First-principles data

compound & symmetry & method & result \\
\hline
In$_{4}$PTe$_{3}$ & Pm$\bar{3}$m, No. 221 & TM & cell volume V (Z = 1) 214.8 Å³ \\
CdBe$_{3}$S$_{3}$Se & Amm2, No. 38 & PET-MAD-S 1.6 (machine-learned potential) & volume of the unit cell (16 atoms) 284.2 Å³ \\
SiGeO4 & P21 & rigid-ion Morse (force field) & unit cell volume (12 atoms) 211.4 Å³; volume per atom 17.62 Å³ \\
AlIn$_{2}$B$_{3}$N$_{6}$ & P31m, No. 157 & PET-MAD-S 1.6 (machine-learned potential) & unit cell volume (Z = 1) 116.6 Å³; volume per atom 9.715 Å³ \\
Nb3Au & P4/mmm & LDA & volume of the unit cell (4 atoms) 68.37 Å³; volume per atom 17.09 Å³ \\
K$_{2}$TeCl$_{4}$I$_{2}$ & I4/m, No. 87 & r2SCAN & volume of the conventional unit cell 629.0 Å³; number of atoms in the cell 18; volume per atom 34.94 Å³ \\
SnNb$_{2}$O$_{4}$ & R3m, No. 160 & r2SCAN+rVV10 & cell volume (hexagonal axes, Z = 6) 623.3 Å³ \\
elpasolite Cs$_{2}$KAlF$_{6}$ & - & r2SCAN & unit cell volume (40 atoms) 695.7 Å³ \\